First-principles data

r2SCAN+rVV10 run on GdBiSe₃ [R3m, No. 160] finished: m_e* (∥ ab) = 0.33 m0, c-axis electron effective mass = 1.2 m0
PBEsol+DMFT run on Gd₃TiO [P-4m2, No. 115], lattice parameters set to Gd₃ZrO values finished: maximum long-time d-shell magnetic moment in the paramagnetic phase = 0.669 Bohr magnetons, instantaneous d-shell moment (maximum over sites) = 1.771 Bohr magnetons, effective mass enhancement = 1.331
r2SCAN+U run on TlBa₂Cu₂CmO₇ [Pmm2, No. 25] finished: occupation n_2p per O atom = 5.1, band center ε_2p − E_VBM of occupied O states = -2.72 eV
mBEEF run on CaNiGeSi2 [I4mm] finished: atomic volume = 16.6 Å^3/atom
DFT-r2SCAN run on CuIrS₂ [R-3m, No. 166] finished: calculated min. direct gap = 1.436 eV
r2SCAN+rVV10 run on AgInBi₂ [P4/mmm, No. 123] finished: EFG tensor eigenvalue V_zz for Bi = -8.69 ×10²¹ V/m², bismuth electric field gradient (EFG) asymmetry parameter = 0.00, magnitude of e²qQ/h at the Bi site = 88.7 MHz, highest ν_NQR(Bi) = 14.8 MHz
r2SCAN+U run on MnInO3 [P63cm] finished: atomic volume = 11.6 Å^3/atom
r2SCAN+rVV10 with HSE06 band edges run on WO₂Cl₂ [Pmc2₁, No. 26], vanadium-on-W substitution (remark: further charges may be stable) finished: zero-phonon line for electron capture in charge state 0 = 2.18 eV, relaxation energy E_rel (electron capture, initial charge 0) = 0.97 eV, mean phonon energy of the q → q − 1 electron-capture transition with q = 0 = 45 meV, lower bound to the Huang-Rhys S factor for electron capture at a centre in charge state 0 = 21.6, classical barrier for nonradiative electron capture in the 0 charge state = 0.38 eV, photoluminescence peak energy for radiative recombination of a conduction-band electron with the defect in charge state 0 = 1.21 eV
r2SCAN+U run on BaYVO4 [Pnma] finished: energy above the ground-state hull = 0.0 meV/atom, crystallographic density D_x = 5.89 g/cm3
DFT-r2SCAN run on MnNi₆Rh₂ [C2/m, No. 12] (remark: metallic, and in good metals electrons carry most of the heat) finished: Pugh ratio (K/G) = 2.10, longitudinal sound velocity = 5.75 km s⁻¹, transverse sound velocity = 3.10 km s⁻¹, Debye sound velocity v_D = 3.46 km s⁻¹, Debye temperature (Θ_D) = 454 K, minimum lattice thermal conductivity = 1.3 W/m·K
DFT-r2SCAN run on Hf₄PdCuP₂ [Pm, No. 6] finished: unscreened intraband plasma energy = 3.22 eV, lowest unscreened intraband plasma energy over electric-field directions = 2.10 eV, lowest plasmon excitation energy = 18.34 eV, solar energy absorption of an opaque layer = 49 %, luminous transmittance of a 10 nm thick film = 34 %, spectral width of the hyperbolic regime = 0.00 eV
DFT-r2SCAN run on ScCuAs2 [P4/nmm] finished: Fermi-level DOS projected onto Sc 3d orbitals (per eV per Sc atom) = 0.20, Fermi-level DOS projected onto Cu 3d orbitals (per eV per Cu atom) = 0.087, Fermi-level DOS projected onto As 4s orbitals (per eV per As atom) = 0.024, Fermi-level DOS projected onto As 4p orbitals (per eV per As atom) = 0.22
DFT-r2SCAN run on Ba₃Ti₂O₇ [Fmm2, No. 42], at T = 300 K finished: intragrain lattice thermal conductivity along a for a grain size of 100 nm = 3.6 W/m·K, intragrain lattice thermal conductivity along b for a grain size of 100 nm = 1.6 W/m·K, c-axis lattice thermal conductivity of a single 100 nm grain = 3.3 W/m·K
DFT-r2SCAN run on LiZrRhGe [F-43m, No. 216] finished: atomic volume = 15.1 Å^3/atom
r2SCAN+U run on YCrO4 [I41/a], (001) surface, ending in 2 O over YCr finished: specific surface energy = 0.80 J/m²
DFT-HSE06 run on ordered Sr₀.₅Ca₀.₅O [I4₁/amd, No. 141], La_{Sr} (remark: further charges may be stable) finished: charge-state transition level (+1/0) referenced to the VBM = 5.00 eV, charge-state transition level (+1/0) under the CBM = 0.02 eV